{"formula": "CoIrAgCu", "sg": "Pmm2, No. 25", "xc": "PBEsol+DMFT", "Sommerfeld coefficient γ [mJ/(mol K²)]": 55.52}
{"formula": "CaLa2Ni4Ga2", "sg": "C2/m", "xc": "PBEsol+DMFT", "Sommerfeld coefficient γ [mJ/(mol K²)]": 16.227}
{"formula": "CrV₂WN₄", "sg": "P-6m2, No. 187", "case": "-1.5% uniaxial strain along [0001]", "xc": "PBEsol+DMFT", "Sommerfeld coefficient γ [mJ/(mol K²)]": 16.128}
{"formula": "HfTiGe4", "sg": "Amm2", "xc": "PBEsol+DMFT", "Sommerfeld coefficient γ [mJ/(mol K²)]": 5.598}
{"formula": "Ni5Pt3", "sg": "I-4m2", "xc": "PBEsol+DMFT", "Sommerfeld coefficient γ [mJ/(mol K²)]": 68.888}
{"formula": "Sc₄FeAl₃", "sg": "P4/mmm, No. 123", "xc": "PBEsol+DMFT", "Sommerfeld coefficient γ [mJ/(mol K²)]": 9.088}
{"formula": "Rh₂Co₈Pt", "sg": "C2/m, No. 12", "xc": "PBEsol+DMFT", "Sommerfeld coefficient γ [mJ/(mol K²)]": 165.2}
{"formula": "PdNi₂", "sg": "P-3m1, No. 164", "case": "+1.5% biaxial strain in the (0001) plane", "xc": "PBEsol+DMFT", "Sommerfeld coefficient γ [mJ/(mol K²)]": 83.10}
{"formula": "HfPdZn₂(110)", "sg": "F-43m, No. 216", "case": "4.4 Å film", "xc": "PBEsol+DMFT", "Sommerfeld coefficient γ [mJ/(mol K²)]": 7.984}
{"formula": "Pt₃Ni(110)", "sg": "Pmmm, No. 47", "case": "4.4 Å film", "xc": "PBEsol+DMFT", "Sommerfeld coefficient γ [mJ/(mol K²)]": 30.348}
{"formula": "V₈Pd", "sg": "I4/mmm, No. 139", "case": "at 4.5 GPa", "xc": "PBEsol+DMFT", "Sommerfeld coefficient γ [mJ/(mol K²)]": 26.856}
{"formula": "CoIn₄", "sg": "Pm-3m, No. 221", "xc": "PBEsol+DMFT", "Sommerfeld coefficient γ [mJ/(mol K²)]": 6.170}
{"formula": "Co₃AlNi₂", "sg": "P3m1, No. 156", "xc": "PBEsol+DMFT", "Sommerfeld coefficient γ [mJ/(mol K²)]": 71.10}
{"formula": "ScFeCo", "sg": "Imma, No. 74", "xc": "PBEsol+DMFT", "Sommerfeld coefficient γ [mJ/(mol K²)]": 36.48}
{"formula": "BaRuP(100)", "sg": "P4/nmm, No. 129", "case": "4.0 Å film", "xc": "PBEsol+DMFT", "Sommerfeld coefficient γ [mJ/(mol K²)]": 6.900}
{"formula": "CrAl₁₂", "sg": "Im-3, No. 204", "case": "on the lattice of CrPd12", "xc": "PBEsol+DMFT", "Sommerfeld coefficient γ [mJ/(mol K²)]": 9.22}